{"compound": "ZnSiPBi", "space_group": "Cc", "method": "r²SCAN", "unit cell volume [Å³]": 382.2, "number of atoms in the cell": 16}
{"compound": "Zr2TiN3", "space_group": "P2/m", "method": "PET-OMat-S (machine-learned potential)", "unit cell volume (Z = 2) [Å³]": 136.5}
{"compound": "ordered AgAl0.5Ga0.5S2", "space_group": "I-4", "method": "GGA-PBEsol", "unit cell volume (16 atoms) [Å³]": 332.7}
{"compound": "AuAgIn4", "space_group": "P4/mmm", "method": "WC", "unit cell volume (6 atoms) [Å³]": 140.6}
{"compound": "SrPdS", "space_group": "I41md", "method": "r²SCAN", "unit cell volume (12 atoms) [Å³]": 259.0}
{"compound": "SnPtS2Se2", "space_group": "Pm", "method": "PBE+D3(BJ)", "unit cell volume (Z = 1) [Å³]": 127.5}
{"compound": "TaMoTe2S2", "space_group": "R-3m", "method": "optB86b-vdW", "unit cell volume (hexagonal axes) [Å³]": 791.3, "number of atoms in the cell": 36}
{"compound": "Zn4OTe2S", "space_group": "I-4", "method": "HSE06+D3", "unit cell volume (16 atoms) [Å³]": 326.6}
{"compound": "Ti2NbCu3", "space_group": "Amm2", "method": "PET-OMat-S (machine-learned potential)", "unit cell volume (12 atoms) [Å³]": 178.2}
{"compound": "MgSc2O4", "space_group": "Cmce", "method": "HSE", "unit cell volume [Å³]": 322.3, "number of atoms in the cell": 28}
{"compound": "Sc4PdAg3", "space_group": "P4/mmm", "method": "r²SCAN", "unit cell volume [Å³]": 155.2, "number of atoms in the cell": 8}
{"compound": "Ba3P3O10Cl", "space_group": "Pca2_1", "method": "r²SCANh", "unit cell volume [Å³]": 1131, "number of formula units Z": 4}
{"compound": "ordered Cu2ZnSn0.875Ge0.125Te0.875Se3S0.125", "space_group": "Cm", "method": "HSEsol", "unit cell volume [Å³]": 3018, "number of atoms in the cell": 128, "volume per atom [Å³]": 23.58}
{"compound": "wolframite-type ScTaO4", "space_group": "P2/c", "method": "SevenNet-l3i5 (machine-learned potential)", "unit cell volume [Å³]": 143.8, "number of atoms in the cell": 12}
{"compound": "VZn3", "space_group": "P6_3/mmc", "method": "TPSS", "unit cell volume (8 atoms) [Å³]": 108.4}
{"compound": "ZrCo2P2", "space_group": "I4/mmm", "method": "r²SCAN", "unit cell volume (10 atoms) [Å³]": 127.4}
{"compound": "LaAu2Cd2", "space_group": "I4/mmm", "method": "r²SCAN", "unit cell volume [Å³]": 234.6, "number of formula units Z": 2, "volume per atom [Å³]": 23.46}
{"compound": "C10H24CdCl2N4S2", "space_group": "P-1", "method": "r²SCAN+rVV10", "unit cell volume [Å³]": 440.8, "number of atoms in the cell": 43}
{"compound": "CaMg2AsBi", "space_group": "P3m1", "method": "GGA-PBEsol", "unit cell volume (Z = 1) [Å³]": 130.5}
{"compound": "Sn3Sb2", "space_group": "R-3m", "method": "r²SCAN+rVV10", "unit cell volume (hexagonal axes, 15 atoms) [Å³]": 434.5}
{"compound": "ZrGaAl2", "space_group": "I4/mmm", "method": "GGA-PBEsol", "unit cell volume [Å³]": 137.8, "number of atoms in the cell": 8}
{"compound": "Rb2BaCdBr6", "space_group": "P2_1/c", "method": "r²SCAN+rVV10", "unit cell volume [Å³]": 725.2, "number of formula units Z": 2}
{"compound": "FeVO(PO4)", "space_group": "C2/c", "method": "r²SCAN+U", "unit cell volume (32 atoms) [Å³]": 359.4}
{"compound": "Rb2AuAgSe2", "space_group": "C2/m", "method": "PET-OMAD-S (machine-learned potential)", "unit cell volume (12 atoms) [Å³]": 423.5}
{"compound": "TiWGe2Si2", "space_group": "F222", "method": "r²SCAN+SOC", "unit cell volume (24 atoms) [Å³]": 350.6}
{"compound": "La4N", "space_group": "Pm-3m", "method": "r²SCAN+rVV10", "unit cell volume [Å³]": 142.3, "number of formula units Z": 1}
{"compound": "B20 RuGe", "method": "GGA-PBE", "unit cell volume [Å³]": 116.8, "number of atoms in the cell": 8}
{"compound": "NaNbN2", "space_group": "R-3m", "method": "SCAN", "unit cell volume (hexagonal axes) [Å³]": 141.9, "number of formula units Z": 3}
{"compound": "TiMoSi4", "space_group": "P2/c", "method": "GGA-PBEsol", "unit cell volume [Å³]": 162.5, "number of atoms in the cell": 12}
{"compound": "AlAsSiS", "space_group": "P3m1", "method": "rev-vdW-DF2", "unit cell volume [Å³]": 90.57, "number of formula units Z": 1}
{"compound": "Ba2SrO3", "space_group": "Immm", "method": "r²SCAN", "unit cell volume [Å³]": 238.7, "number of formula units Z": 2, "volume per atom [Å³]": 19.89}
{"compound": "BaTi2HfO6", "space_group": "R32", "method": "GGA-PBEsol", "unit cell volume (hexagonal axes) [Å³]": 358.9, "number of formula units Z": 3}